Calculated properties

Calculations on orthorhombic In2Se3 (diindium triselenide) (#44) (temperature: 600 K) with r2SCAN+rVV10 yield an upper cut-off frequency enclosing 50% of the integrated spectral thermal conductivity κ(ω) of 36 cm^-1 and an upper cut-off frequency enclosing 90% of the integrated spectral thermal conductivity κ(ω) of 81 cm^-1.
Calculations on orthorhombic SnCo2La2C (#71) with DFT (r2SCAN) yield a modulus of rigidity (G) of 30.7 GPa, an elastic modulus (E) of 82.3 GPa, a lateral contraction ratio ν of 0.34, a calculated density of 7.20 g/cm3, a bulk modulus of 82.9 GPa and a universal anisotropy of 1.3.